First-principles data

## Ba2 O6 Sn1 Ta1 (No. 225)
r2SCAN results
total magnetic moment: 0.00 μB per formula unit

## P2 Pd5 (No. 15)
r2SCAN results
total spin moment per formula unit: 0.00 μB

## V2W2MoO14 (P1)
r²SCAN+D4 results
net magnetic moment: 0.00 μB/formula unit

## Ba1 Cr1 Cs1 F6 (No. 186)
r²SCAN+U results
remark: the magnetic order is undecided
magnetic moment per formula unit: 3.00 μB